Calculated properties

r2SCAN+rVV10 gives NaCuTe [P213, cubic] a unit cell volume of 310.3 Å³, a number of formula units Z of 4 and a volume per atom of 25.86 Å³.

DFT (PBEsol) gives CaAg5 [P6/mmm, hexagonal] a volume of the unit cell (6 atoms) of 120.6 Å³.

r2SCAN meta-GGA gives InGaO2 [R-3m, rhombohedral] a volume of the unit cell (hexagonal axes) of 151.9 Å³, a number of formula units Z of 3 and a volume per atom of 12.66 Å³.

vdW-DF3-opt2 predicts that CsErZnSe3 [Cmcm] has a unit-cell volume of 695.5 Å³ and a number of formula units Z of 4.

r2SCAN meta-GGA predicts that AgCu2MnSe4 [Aem2, orthorhombic] has a unit-cell volume (Z = 4) of 714.6 Å³ and a volume per atom of 22.33 Å³.

r2SCAN+rVV10 predicts that Zn (zinc) [R-3m, rhombohedral] has a unit cell volume (hexagonal axes) of 128.2 Å³ and a number of atoms in the cell of 9.

DFT (PBE) predicts that Cs2RhCl3I3 [R3m, rhombohedral] (remark: doubtful) has a unit cell volume (hexagonal axes) of 1055 Å³ and a number of formula units Z of 3.

r2SCAN meta-GGA predicts that AgZnF3 [Pm-3m] has a unit cell volume of 63.25 Å³ and a number of atoms in the cell of 5.

DFT-LDA gives B2AsSb [R3m] a cell volume V (hexagonal axes) of 368.7 Å³ and a number of atoms in the cell of 24.

DFT (PBEsol) gives HgGa3 [P63/mmc, hexagonal] a cell volume of 155.7 Å³ and a number of atoms in the cell of 8.

r2SCAN+rVV10 gives Tl3Y3NpS8 [R-3m] a cell volume (hexagonal axes, 45 atoms) of 1235 Å³.

DFT (PBE) gives B2 W0.5Mo0.5 [Pm-3m, cubic] a unit-cell volume (2 atoms) of 31.83 Å³ and a volume per atom of 15.91 Å³.